First-principles data

rhombohedral Nb2N (R-3m) | r²SCAN | unit cell volume (hexagonal axes): 122.4 Å³ | number of atoms in the cell: 9
Sb2TeCl (R-3m) | r2SCAN+rVV10 | cell volume V (hexagonal axes): 777.4 Å³ | number of atoms in the cell: 24
wurtzite CdTe | HSE06 | cell volume V (Z = 2): 141.4 Å³ | volume per atom: 35.35 Å³
tetragonal NiB (I4_1/amd) | TM | volume of the conventional unit cell (16 atoms): 125.6 Å³